Simulation summary

Calculations on a nanosheet of BiSbTe3 [R3m] (2 monolayers) with PBE+D3(BJ) yield a cleaving energy of 0.47 J/m². Calculations on a nanosheet of GeBiSbTe4 [R3m] (2 monolayers) with rev-vdW-DF2 yield a cleaving energy of 0.36 J/m². Calculations on a nanosheet of Bi3SbTe6 [Pm] (2 monolayers) with MACE-MPA-0+D3(BJ) (machine-learned potential) yield a cleaving energy of 0.49 J/m². With PBE+D3(BJ), we obtain for a sheet of MoSeTe [Pmn21] (3 layers) a cleaving energy of 0.63 J/m². Calculations on a nanosheet of BiSc3SeTe5 [Cm] (2 monolayers) with DFT-LDA yield a cleaving energy of 0.30 J/m². Calculations on a nanosheet of BiInSe3 [P21/m] (2 monolayers) with PBE+D3(BJ) yield a cleaving energy of 0.38 J/m². With vdW-DF-C09, we obtain for a nanosheet of SiV2MoO10 [P-4] (2 monolayers) a cleaving energy of 0.81 J/m². Calculations on a nanosheet of ScSbSeTe2 [R3m] (thickness 1 layer) with DFT-LDA yield a cleaving energy of 0.48 J/m².